Calculated properties

CdGaPS in Pmn21; HSE06; cell volume V (8 atoms): 181.3 Å³
Li2TiF6 in P-31m; r2SCAN; volume of the unit cell: 90.43 Å³; number of formula units Z: 1; volume per atom: 10.05 Å³